Simulation summary

Task: estimate the r²SCAN+rVV10 result for LaAgMgTe3 (P21/m).
Answer: cell volume 344.4 Å³, number of atoms in the cell 12 and volume per atom 28.70 Å³

Q: What does r2SCAN meta-GGA give for CsPd3GeSi (P-6m2)?
A: The cell volume (Z = 1) is 122.9 Å³.

Task: estimate the rev-vdW-DF2 result for Ga2ZrI6 (gallium zirconium iodide) (P-31m).
Answer: cell volume (Z = 1) 348.8 Å³

Task: estimate the r2SCAN meta-GGA result for HgTl2Sb (P4/nmm).
Answer: cell volume 233.8 Å³, number of formula units Z 2 and volume per atom 29.23 Å³

Q: What does DFT (PBE) give for RuCS (Pmn2_1)?
A: The cell volume (6 atoms) is 71.32 Å³.

Task: estimate the DFT-LDA result for intermetallic Mg3La (Pm-3m).
Answer: cell volume 104.7 Å³ and number of atoms in the cell 4

Task: estimate the vdW-DF-cx result for InAs (P4/nmm).
Answer: cell volume 93.91 Å³, number of atoms in the cell 4 and volume per atom 23.48 Å³

Task: estimate the HSE06 hybrid DFT result for Pt3AgCu4 (Pmm2).
Answer: cell volume 111.9 Å³ and number of formula units Z 1